Simulation summary

Task: estimate the DFT-PBEsol result for RuCuSrGe2 [No. 119].
Answer: unit cell volume 183.7 Å³ and number of formula units Z 2

Task: estimate the DFT-PBE result for IrMn3N [No. 115].
Answer: unit cell volume (5 atoms) 57.61 Å³

Task: estimate the r²SCAN+D3(BJ) result for Ga4TeSe3 [No. 164].
Answer: volume of the conventional unit cell 415.4 Å³, number of formula units Z 2 and volume per atom 25.96 Å³

Q: What does revPBE+D3 give for UAl3 [Pm-3m]?
A: The cell volume V (Z = 1) is 73.92 Å³.

Task: estimate the optPBE-vdW result for Al2MoTi5C4 [No. 164].
Answer: cell volume V 153.8 Å³, number of atoms in the cell 12 and volume per atom 12.82 Å³

Q: What does hybrid DFT (HSE06) give for β-magnesium arsenide [No. 164]?
A: The unit cell volume is 105.9 Å³, the number of formula units Z is 1 and the volume per atom is 21.18 Å³.

Q: What does r²SCAN+rVV10 give for CuMgNiCoSe4 [R3m]?
A: The volume of the conventional unit cell (hexagonal axes, Z = 24) is 3387 Å³.

Task: estimate the r²SCAN+rVV10 result for stannite CdAg2GeSe4.
Answer: conventional cell volume (16 atoms) 415.8 Å³

Q: What does DFT-PBEsol give for InAlSc4N6 [No. 8]?
A: The unit cell volume is 262.9 Å³ and the number of formula units Z is 2.

Task: estimate the DFT (r2SCAN) result for YCaB12 [No. 123].
Answer: cell volume V 138.7 Å³ and number of atoms in the cell 14

Q: What does DFT (r2SCAN) give for Sr7Ta4V2O21 [P1]?
A: The unit cell volume is 436.2 Å³ and the number of formula units Z is 1.

Task: estimate the DFT (r2SCAN) result for PtBaK2O4 [No. 119].
Answer: unit cell volume (Z = 2) 277.8 Å³

Task: estimate the DFT-PBE result for Ta3WC4 [C2/c].
Answer: unit cell volume 352.6 Å³, number of atoms in the cell 32 and volume per atom 11.02 Å³

Q: What does DFT (r2SCAN) give for GaAu3O4 [No. 5]?
A: The unit cell volume (16 atoms) is 235.0 Å³.

Task: estimate the DFT (r2SCAN) result for Co9S8 (nonacobalt octasulfide) [No. 225].
Answer: unit-cell volume (Z = 4) 919.4 Å³

Q: What does SevenNet-0 (machine-learned potential) give for Ge2Sc2Te5 [No. 8]?
A: The conventional cell volume (18 atoms) is 535.3 Å³.

Q: What does LAK give for SnPbTe2 [No. 123]?
A: The unit cell volume is 145.1 Å³ and the number of formula units Z is 1.

Q: What does r²SCAN+U give for HfFeBa2O6 [No. 225]?
A: The cell volume V is 538.0 Å³, the number of formula units Z is 4 and the volume per atom is 13.45 Å³.

Q: What does r²SCAN+rVV10 give for TmCeTl2Se4 [No. 10]?
A: The volume of the unit cell (8 atoms) is 234.6 Å³.

Q: What does r²SCAN+rVV10 give for Zr5Sb4 [No. 193]?
A: The unit cell volume (Z = 2) is 396.4 Å³.

Q: What does DFT (r2SCAN) give for LaB2C [Pmma]?
A: The volume of the conventional unit cell (Z = 2) is 103.8 Å³.

Task: estimate the DFT-PBE result for NbNa3Se4 [No. 215].
Answer: cell volume V (8 atoms) 370.2 Å³ and volume per atom 46.28 Å³

Task: estimate the DFT (r2SCAN) result for CoAcSi3 [No. 107].
Answer: cell volume V 177.3 Å³ and number of formula units Z 2

Task: estimate the DFT (r2SCAN) result for Pt3In2 [P63/mmc].
Answer: unit cell volume (20 atoms) 377.2 Å³

Q: What does DFT (r2SCAN) give for ZnPd2 [No. 139]?
A: The cell volume (6 atoms) is 85.50 Å³.

Task: estimate the DFT (r2SCAN) result for AlB2-type niobium diboride.
Answer: cell volume V 27.66 Å³, number of formula units Z 1 and volume per atom 9.220 Å³

Task: estimate the DFT (r2SCAN) result for HgHf2N [No. 63].
Answer: cell volume 260.0 Å³, number of formula units Z 4 and volume per atom 16.25 Å³

Task: estimate the DFT (r2SCAN) result for SnGaW [No. 129].
Answer: volume of the unit cell 108.1 Å³, number of formula units Z 2 and volume per atom 18.01 Å³

Q: What does DFT (r2SCAN) give for OsReThP2 [No. 129]?
A: The volume of the conventional unit cell is 169.3 Å³ and the number of atoms in the cell is 10.

Task: estimate the DFT (r2SCAN) result for SnCdK2O4 [No. 82].
Answer: cell volume 288.2 Å³ and number of atoms in the cell 16

Q: What does hybrid DFT (HSE06) give for ZnNi3Sr2Ge4 [No. 115]?
A: The volume of the conventional unit cell (Z = 1) is 178.5 Å³.

Task: estimate the DFT-PBEsol result for GaAl3Zn4As4O4 [No. 1].
Answer: volume of the conventional unit cell 260.7 Å³ and number of formula units Z 1